Calculated properties

1. C₂₈H₁₈Eu₂N₄O₁₆S₂ [P1̄]: r2SCAN+rVV10 saturation magnetic polarisation Js 0.20 T, P(EF) 70 %
2. HfZrMo₄ intermetallic [F4̄3m]: r2SCAN meta-GGA R(450 nm) 62 %, R(550 nm) 65 %, R(633 nm) 64 %, R(650 nm) 64 %